DFT results

Compound; Space group; Theory; Result
monoclinic Rb₃TlO₃ (rubidium thallium oxide); P2₁/c; DFT-r2SCAN; "44 component of the elastic stiffness tensor in Voigt notation 14.0 GPa; 55 component of the elastic stiffness tensor in Voigt notation 16.2 GPa; 66 component of the elastic stiffness tensor in Voigt notation 4.7 GPa; 15 component of the elastic stiffness tensor in Voigt notation 3.7 GPa; 25 component of the elastic stiffness tensor in Voigt notation 1.9 GPa; 35 component of the elastic stiffness tensor in Voigt notation 2.0 GPa"
BaV10O15; Cmce; r²SCAN+U; "electron effective mass along the c axis 12 m₀; m_e* along a 32 m₀; electron m* (∥ b) 41 m₀"